Zr<sub>3</sub>WN<sub>4</sub> [#221] by PET-OMat-S (machine-learned potential) => lowest q = 0 optical phonon frequency ν<sub>opt</sub> (minus sign if imaginary) -147.7 cm^-1
Al<sub>6</sub>NAs<sub>5</sub> [#156] by GFN1-xTB (tight binding) => lowest q = 0 optical phonon frequency ν<sub>opt</sub> (minus sign if imaginary) 27.33 cm^-1
NiSi<sub>2</sub> [#225], at 8 GPa by DFT (PBEsol) => lowest q = 0 optical phonon frequency ν<sub>opt</sub> (minus sign if imaginary) 339.2 cm^-1, electron-phonon mass enhancement parameter λ 0.271, mean free path l<sub>e</sub> of conduction electrons at 300 K 13.94 nm
Mg<sub>2</sub>Si [#225], -1.2% uniaxial strain along [111] by DFT (PBEsol) => lowest q = 0 optical phonon frequency ν<sub>opt</sub> (minus sign if imaginary) 260.0 cm^-1